With r2SCAN, we obtain for Ce$_{2}$InGe$_{2}$ (cerium indium germanide) (P4/mbm, no. 127) a lightness in the CIE L*a*b* color space of 78, an a* coordinate in CIELAB color space of 0.00, a b* coordinate in CIELAB colour space of 2 and a chroma in the CIE L*a*b* colour space of 2.